First-principles data

We ran r2SCAN on wolframite-type GaNbO4 and found that its Frohlich coupling (hole) is 3.5 and its Frohlich coupling (electron) is 2.4.
We ran r2SCAN on YAlO3 (Pnma) and found that its Frohlich coupling (hole) is 3.8 and its Frohlich coupling (electron) is 3.8.